Formula, Space group, Method, Remark, Result
Cs3Na2Br5, Immm, r2SCAN+rVV10, -, volume of the conventional unit cell (20 atoms) 707.4 Å³
In2Al2P3As, No. 25, PBEsol, -, volume of the conventional unit cell 187.2 Å³; number of formula units Z 1
ZrSSe, No. 156, LDA, -, volume of the conventional unit cell (Z = 1) 66.50 Å³
L10 PtFe, No. 123, PBE, -, volume of the conventional unit cell (2 atoms) 27.99 Å³; volume per atom 13.99 Å³
Li2SiO3, Cmc21, PET-OMat-S (machine-learned potential), -, volume of the conventional unit cell (Z = 4) 242.3 Å³
alpha-Mg3Bi2, P-3m1, "r2SCAN+rVV10, at 300 K with vibrations", -, volume of the conventional unit cell (Z = 1) 140.5 Å³
chalcopyrite CdSnAs2, I-42d, PET-OMAD-S (machine-learned potential), -, volume of the conventional unit cell (Z = 4) 448.0 Å³
Mn3PtCo2Sb3, No. 156, PET-OMat-S (machine-learned potential), -, volume of the conventional unit cell (Z = 1) 158.8 Å³; volume per atom 17.64 Å³
Ta5W3PdS, No. 129, PBE, -, volume of the conventional unit cell (20 atoms) 340.0 Å³; volume per atom 17.00 Å³
monoclinic Li2MnO3, -, r2SCAN+rVV10, -, volume of the conventional unit cell (Z = 4) 194.2 Å³; volume per atom 8.090 Å³
In3AlSb2As2, C2, PBEsol, -, volume of the conventional unit cell 473.1 Å³; number of formula units Z 2; volume per atom 29.57 Å³
CdHgZn4S6, No. 156, MACE-MPA-0+D3(BJ) (machine-learned potential), -, volume of the conventional unit cell 256.9 Å³; number of atoms in the cell 12
TaPt6Sn, P4/mmm, TM, -, volume of the conventional unit cell (8 atoms) 126.5 Å³
RbCaI3, No. 63, r2SCAN+rVV10, -, volume of the conventional unit cell (20 atoms) 818.6 Å³
Cs2HfF4Br2, C2/m, TM, doubtful: it relaxed to a cell whose proportions differ from the given one's by over 8%, volume of the conventional unit cell 460.4 Å³; number of formula units Z 2
Li2MnFeO4, No. 3, PET-OMat-S (machine-learned potential), -, volume of the conventional unit cell 75.70 Å³; number of formula units Z 1